DFT results

C1 Ge4 Si4 Ta1 (space group R3m) / PET-MAD-S 1.6 (machine-learned potential) / cell volume V (hexagonal axes) 578.7 Å³ / number of formula units Z 3
Ca5 Mn1 O6 (space group C2/m) / r2SCAN+U / conventional cell volume (24 atoms) 318.7 Å³
Co2 Ge2 La1 (space group I4/mmm) / LDA+U / volume of the unit cell (Z = 2) 162.5 Å³
B2 RhGa / WC / volume of the conventional unit cell (2 atoms) 27.38 Å³
Al1 Nb1 O6 Sn1 (space group P42nm) / r2SCAN / unit-cell volume 195.5 Å³ / number of atoms in the cell 18
MnNiSn (space group P63/mmc) / MACE-MPA-0 (machine-learned potential) / volume of the unit cell 92.33 Å³ / number of formula units Z 2
Al1 Na1 P2 Sn1 (space group P3m1) / r2SCAN+rVV10 / unit cell volume (5 atoms) 123.0 Å³
Cs1 H1 Na1 P1 (space group P3m1) / LDA / conventional cell volume 98.99 Å³ / number of atoms in the cell 4
Ni1 Si2 Zr1 (space group Cmcm) / MACE-MPA-0 (machine-learned potential) / volume of the unit cell (Z = 4) 235.9 Å³
Al1 Fe4 Ta2 V1 (space group P4/mmm) / r2SCAN / unit cell volume (Z = 1) 104.9 Å³
Ba1 Ca2 Mg6 Sb6 (space group P-31m) / PBEsol / cell volume (15 atoms) 438.4 Å³
As2 Ga1 (space group Pa-3) / PBEsol / unit-cell volume 240.9 Å³ / number of formula units Z 4
Mg1 Te2 Zn1 (space group R3m) / MS0 / unit cell volume (hexagonal axes, 12 atoms) 373.5 Å³
BaAuZnGe2 (space group I4mm) / r2SCAN+SOC / volume of the unit cell (Z = 2) 223.9 Å³
cesium hexabromoselenate (space group Fm-3m) / r2SCAN+D3(BJ)-ATM / unit cell volume 1247 Å³ / number of atoms in the cell 36 / volume per atom 34.65 Å³
Mg5ZnO6 (space group Cmmm) / rigid-ion Morse (force field) / cell volume V 226.8 Å³ / number of atoms in the cell 24
α-Sr3(PO4)2 (space group R-3m) / rVV10 / cell volume (hexagonal axes) 510.1 Å³ / number of atoms in the cell 39
Pb1 Pd9 Sn2 (space group P-3m1) / PBEsol / volume of the conventional unit cell 191.6 Å³ / number of atoms in the cell 12
Co2 Zn1 Zr2 (space group Immm) / r2SCAN+rVV10 / conventional cell volume 156.9 Å³ / number of atoms in the cell 10 / volume per atom 15.69 Å³
K1 Li1 O1 (space group Cmce) / HSE06 / volume of the conventional unit cell 354.0 Å³ / number of formula units Z 8 / volume per atom 14.75 Å³
B2 Cd1 Ge1 O6 (space group R-3) / PBEsol / volume of the conventional unit cell (hexagonal axes) 290.9 Å³ / number of formula units Z 3 / volume per atom 9.696 Å³
S4 Sb1 Tl3 (space group P-1) / PBE / unit cell volume (16 atoms) 504.6 Å³
B2 Ca1 Rh2 (space group Fddd) / r2SCAN / volume of the conventional unit cell (40 atoms) 574.4 Å³
Ge1 Mo3 Nb3 Pb1 (space group R3) / optB86b-vdW / unit-cell volume (hexagonal axes, Z = 3) 409.5 Å³